DFT results

Cs2In2As2O in C2/m by MACE-MPA-0 (machine-learned potential) → volume 30.6 Å³/atom
Hg4Se3Te in R3m, +2.4% biaxial strain in the (11-20) plane, other dimensions held by r²SCAN → mean distance to the nearest neighbour 2.735 Å, shortest distance from Te to its first shell of neighbours 2.833 Å, longest distance from Te to its first shell of neighbours 2.894 Å
Cu2InAlSeS3 in P1 by AMSET without the carriers' screening of phonons (r²SCAN's bands fitted to HSE06's, with spin-orbit coupling) → mobility of holes at 600 K by AMSET 11 cm²/(V s), peak power factor with holes at 600 K by AMSET 19.4 μW/(cm K²), Seebeck coefficient with 10¹⁹ holes per cm³ at 600 K by AMSET 499 μV/K, peak figure of merit with holes at 600 K for an assumed lattice 0.71, mobility of holes at 600 K by AMSET along the second-best axis 9 cm²/(V s), rate at which polar phonons scatter holes in the pure crystal at 600 K 130.1 per ps
MgFe4Sn6 in I-42m by SevenNet-0 (machine-learned potential) (remark: without LO-TO splitting) → top optical phonon 304 cm-1
Sr2Pd6Sb in C2/m by r²SCAN → elastic constant (C44) 22.4 GPa, elastic constant (C55) 40.1 GPa, elastic constant (C66) 32.5 GPa, elastic constant (C15) 3.9 GPa, elastic constant (C25) -5.2 GPa, elastic constant (C35) 6.9 GPa
YMgAuO3 in C2/m by r²SCAN → net moment 0.00 μB/atom
Hf3Ag2 in I4/mmm by r²SCAN → permittivity at 633 nm (ε1) 3.4, permittivity at 633 nm (ε2) 24
InAlS3 in C2/m, atomically thin sheet, 1-layer-thick film by rVV10 → surface ionization energy 6.94 eV
Rh6Ge2Si in P-62m by r²SCAN → states at the Fermi level per eV per atom of its element (Rh 4d) 1.08, states at the Fermi level per eV per atom of its element (Ge 4s) 0.025, states at the Fermi level per eV per atom of its element (Ge 4p) 0.18, states at the Fermi level per eV per atom of its element (Si 3p) 0.16
amorphous Si37Ge8Se55 by r²SCAN with HSE06's shift (remark: a learned potential made the glass) → refractive index at 1550 nm 2.500
Al4Si3N8 in P3m1 by r²SCAN → net moment 0.00 μB/atom
MgIn5Te8 in C2 by r²SCAN+rVV10 → band centre from the Fermi level (filled shells, Te 5p) -3.76 eV
CdSn2HgSe4 in P2/m by HSE06 (remark: doubtful: it includes the strain energy of another functional's geometry) → energy of formation -0.36 eV/atom
(1 0 0)-oriented Ti2Ga5 surface in P4/mbm, slab thickness = 13.6 Å by r²SCAN → calculated band gap 0.00 eV
Fe3AlSiGe in P4/mmm, 1/1 SL by HSE06 → calculated band gap 0.00 eV
(0 0 1)-oriented MoSi2-type Hf2Cu surface by r²SCAN → surface energy 1.89 J/m2